Simulation summary

r2SCAN+rVV10 run on monoclinic ZrSc2K2S6 (C2/m) finished: energy above hull = 0.0 meV/atom, cohesive energy = 5.17 eV/atom, density = 2.79 g/cm³
DFT-r2SCAN run on trigonal PaCrYO6 (P312) finished: energy above hull = 238 meV/atom, cohesive energy = 6.62 eV/atom, density = 6.71 g/cm³, formation energy with spin-orbit coupling = -3.184 eV/atom
DFT-r2SCAN run on orthorhombic CuLuCaSe3 (Cmcm) finished: energy above hull = 3 meV/atom, cohesive energy = 4.67 eV/atom, density = 6.32 g/cm³
r2SCAN+U+rVV10 run on monoclinic Fe2AgTlI8 (C2/m) finished: energy above hull = 82 meV/atom, density = 5.02 g/cm³, formation energy with spin-orbit coupling = -0.283 eV/atom
DFT-r2SCAN run on monoclinic CaSiP2O8 (C2/m) finished: energy above hull = 17 meV/atom, cohesive energy = 5.81 eV/atom, density = 3.25 g/cm³
DFT-r2SCAN run on YAgHfS4 (Imma) finished: energy above hull = 0.0 meV/atom, cohesive energy = 5.28 eV/atom, density = 5.10 g/cm³, formation energy with spin-orbit coupling = -1.678 eV/atom
DFT-r2SCAN run on triclinic FeSi4P4 (P1) finished: energy above hull = 0.0 meV/atom, cohesive energy = 4.36 eV/atom, density = 3.39 g/cm³
DFT-r2SCAN run on monoclinic AuLi4NaO4 (C2/m) finished: energy above hull = 3 meV/atom, cohesive energy = 3.80 eV/atom, density = 4.78 g/cm³, formation energy with spin-orbit coupling = -1.596 eV/atom
r2SCAN+U run on monoclinic Ca3Cr3As4O16 (P2_1/c) finished: energy above hull = 142 meV/atom, density = 3.88 g/cm³
r2SCAN+rVV10 run on triclinic PdRb4As2S8 (P-1) finished: energy above hull = 0.0 meV/atom, cohesive energy = 3.42 eV/atom, density = 3.35 g/cm³
DFT-r2SCAN run on rhombohedral TlBe2BO3F2 (R32) finished: energy above hull = 0.0 meV/atom, cohesive energy = 5.69 eV/atom, density = 4.74 g/cm³, formation energy with spin-orbit coupling = -2.761 eV/atom
r2SCAN+U run on monoclinic V2YbO6 (C2/m) (remark: One structure of this formula that might lie lower, YbV2O6 (structure by analogy, space group Pnma, with 36 atoms in its primitive cell), went uncalculated, so the energy above the hull may be too low) finished: energy above hull = 60 meV/atom
r2SCAN+rVV10 run on hexagonal Ni3Cs2S4 (P6_3/mmc) finished: energy above hull = 0.0 meV/atom, cohesive energy = 4.08 eV/atom, density = 4.33 g/cm³
r2SCAN+rVV10 run on Ag3Bi3ZrSe8 (R-3m) finished: energy above hull = 25 meV/atom, cohesive energy = 3.54 eV/atom, density = 7.26 g/cm³, formation energy with spin-orbit coupling = -0.503 eV/atom
DFT-r2SCAN run on monoclinic yttrium diselenide (P2_1/c) finished: energy above hull = 23 meV/atom, cohesive energy = 4.87 eV/atom, density = 5.87 g/cm³
r2SCAN+rVV10 run on orthorhombic CaRbI3 (Cmcm) finished: energy above hull = 0.0 meV/atom, cohesive energy = 3.30 eV/atom, density = 4.11 g/cm³, formation energy with spin-orbit coupling = -1.801 eV/atom
r2SCAN+rVV10 run on monoclinic TaPb2Tl3S6 (C2/m) finished: energy above hull = 3 meV/atom, cohesive energy = 4.09 eV/atom, density = 7.61 g/cm³, formation energy with spin-orbit coupling = -0.670 eV/atom
r2SCAN+rVV10 run on orthorhombic C7H8N2O3 (Pnma) finished: energy above hull = 372 meV/atom, cohesive energy = 4.73 eV/atom, density = 1.61 g/cm³
DFT-r2SCAN run on monoclinic NpCu2Sb2O4Se2 (C2/m) finished: energy above hull = 54 meV/atom, cohesive energy = 4.53 eV/atom, density = 7.64 g/cm³, formation energy with spin-orbit coupling = -1.458 eV/atom
DFT-r2SCAN run on triclinic Ag3ClF3 (P-1) finished: energy above hull = 16 meV/atom, cohesive energy = 2.86 eV/atom, density = 5.80 g/cm³
DFT-r2SCAN run on rhombohedral Al3NaFr2F12 (R-3m) finished: energy above hull = 0.0 meV/atom, density = 4.89 g/cm³, formation energy with spin-orbit coupling = -3.651 eV/atom
r2SCAN+rVV10 run on triclinic C7H6FNS (P-1) finished: energy above hull = 233 meV/atom, cohesive energy = 4.96 eV/atom, density = 1.59 g/cm³
r2SCAN+rVV10 run on C12H19BO3 (P-1) finished: energy above hull = 122 meV/atom, cohesive energy = 4.69 eV/atom, density = 1.28 g/cm³
DFT-r2SCAN run on monoclinic HfNa2KF8 (P2/m) finished: energy above hull = 50 meV/atom, cohesive energy = 4.59 eV/atom, density = 3.73 g/cm³, formation energy with spin-orbit coupling = -3.222 eV/atom
r2SCAN+rVV10 run on Al2TeSCl2 (Cm) finished: energy above hull = 59 meV/atom, cohesive energy = 3.88 eV/atom, density = 2.83 g/cm³, formation energy with spin-orbit coupling = -1.262 eV/atom
r2SCAN+rVV10 run on monoclinic C14H12B2O4 (P2_1/c) finished: energy above hull = 229 meV/atom, cohesive energy = 5.38 eV/atom, density = 1.45 g/cm³
r2SCAN+U run on rhombohedral AmCe6O12 (R-3) (remark: Two compounds that might be among its lowest competing phases, Ce15AmO24 (structure by analogy, space group C2, with 40 atoms in its primitive cell) and Ce5Am11O24 (structure by analogy, space group P1, with 40 atoms in its primitive cell), went uncalculated, so the energy above the hull may be too low) finished: energy above hull = 3 meV/atom
r2SCAN+U run on orthorhombic CoNa5O4 (Pbca) finished: energy above hull = 1 meV/atom, density = 2.92 g/cm³
r2SCAN+U run on triclinic Mn3OF6 (P1) finished: energy above hull = 76 meV/atom, density = 4.02 g/cm³
r2SCAN+rVV10 run on monoclinic LaBrCl2 (P2_1/m) finished: energy above hull = 0.0 meV/atom, cohesive energy = 4.77 eV/atom, density = 4.35 g/cm³
r2SCAN+U run on Sr3Mn2ZrO9 (P-3m1) finished: energy above hull = 13 meV/atom, density = 5.64 g/cm³
r2SCAN+rVV10 run on orthorhombic CuFrCl2 (Cmcm) finished: energy above hull = 31 meV/atom, density = 5.48 g/cm³, formation energy with spin-orbit coupling = -1.447 eV/atom